We ran GGA-PBEsol on SrS (space group R3m, rhombohedral) and found that its cell volume V (hexagonal axes, Z = 6) is 320.7 Å³.
We ran GGA-PBEsol on Ge3C (space group P-3m1, trigonal) and found that its cell volume V is 139.1 Å³ and its number of formula units Z is 2.
When NiFeSi (space group Cmcm, orthorhombic) is calculated with PET-OMat-S (machine-learned potential) (remark: not the ground state), the unit-cell volume (12 atoms) is 132.4 Å³ and the volume per atom is 11.04 Å³.
We ran r2SCAN meta-GGA on GaCoZr (space group P-62m, hexagonal) and found that its cell volume V is 139.3 Å³, its number of atoms in the cell is 9 and its volume per atom is 15.48 Å³.